The (100) surface of BaNb2O6 in Pbam (ending in O over O and O) was studied in r2SCAN, where its energy of occupied surface states above the valence band maximum equals 0.34 eV and its tensile surface stress τ averaged over in-plane directions equals 2.1 N/m.
a (110)-oriented orthorhombic CdAg$_2$GeS$_4$ surface in Pna2$_1$ (CdGeS$_2$ termination above AgCdS) was studied in r2SCAN, where its energy of occupied surface states above the valence band maximum equals 0.31 eV and its tensile surface stress τ averaged over in-plane directions equals 0.3 N/m.
a (110)-oriented orthorhombic CsN$_3$O$_4$ surface in Pca2$_1$ (NO termination above O, a half-occupied layer of N$_4$O$_2$ and Cs) was studied in r2SCAN, where its energy of occupied surface states above the valence band maximum equals 0.46 eV and its tensile surface stress τ averaged over in-plane directions equals 0.0 N/m.
Within r²SCAN+U, the (011) surface of wilhelmkleinite (ZnFe$_2$As$_2$O$_{10}$H$_2$) (0.5 H (out of OH) termination above a half-occupied layer of O, a half-occupied layer of Zn, a half-occupied layer of O, OH$_{0.5}$ (out of OH), FeO, H, O, O, As, O, O, O, Fe and O) is found to have an energy of occupied surface states above the valence band maximum of 0.27 eV, an empty surface state depth below E$_C$ of 0.36 eV and a tensile surface stress τ averaged over in-plane directions of 0.2 N/m.
Within r²SCAN+U, a (101)-oriented Ruddlesden-Popper MnCa$_2$O$_4$ surface in I4$_1$/acd (O termination above CaO and Mn) is found to have an energy of occupied surface states above the valence band maximum of 0.56 eV and a tensile surface stress τ averaged over in-plane directions of 0.5 N/m.
a (10-11)-oriented rhombohedral In$_2$C$_3$N$_6$ surface in R-3c (CN$_2$ termination above InN) was studied in r2SCAN, where its energy of occupied surface states above the valence band maximum equals 0.69 eV and its tensile surface stress τ averaged over in-plane directions equals 0.7 N/m.
Within r2SCAN, a (11-20)-oriented rhombohedral IrGd$_6$O$_{12}$ surface in R-3 (Gd termination above O) is found to have an energy of occupied surface states above the valence band maximum of 0.19 eV and a tensile surface stress τ averaged over in-plane directions of 1.1 N/m.
a (110)-oriented rock-salt NaBr surface in Fm-3m (NaBr termination above NaBr) was studied in r²SCAN+rVV10, where its energy of occupied surface states above the valence band maximum equals 0.43 eV, its empty surface state depth below E$_C$ equals 0.14 eV and its tensile surface stress τ averaged over in-plane directions equals 0.2 N/m.